Crystal, Symmetry, Theory, Remark, Result
Ba2Fe7O18, No. 2, r2SCAN+U, -, elastic stiffness constant C24 3.9 GPa; elastic stiffness constant C25 0.0 GPa; elastic stiffness constant C26 -0.6 GPa; elastic stiffness constant C34 -20.7 GPa; elastic stiffness constant C35 -19.1 GPa; elastic stiffness constant C36 1.8 GPa
"Fd-3m C(111) on P63mc ZnS(0001)B [4H polytype], fit 2", -, r2SCAN+rVV10 with HSE06 band edges, -, VBO (C − ZnS) 0.171 eV; CBO (C − ZnS) 2.03 eV
ErBiW2O9, No. 62, DFT (r2SCAN), 4f levels left out, E_above_hull 2 meV/atom; density 8.36 g/cm^3; formation energy with SOC -2.473 eV atom⁻¹
CoRh4Zn2Ge, P4/mmm, DFT (r2SCAN), -, fractional change in magnetic moment per fractional change in volume 0.36; bulk modulus 210 GPa